Simulation summary

1. Li3Pa2USe6 (space group C2/m): r2SCAN mean atoms-in-molecules (AIM) charge on Li 0.91 e, mean atoms-in-molecules (AIM) charge on Pa 1.73 e, mean atoms-in-molecules (AIM) charge on U 1.80 e, mean atoms-in-molecules (AIM) charge on Se -1.33 e
2. Ti3TaAl2C2 (space group P3m1): r2SCAN mean atoms-in-molecules (AIM) charge on Ti 1.44 e, mean atoms-in-molecules (AIM) charge on Ta 1.02 e, mean atoms-in-molecules (AIM) charge on Al -0.64 e, mean atoms-in-molecules (AIM) charge on C -2.03 e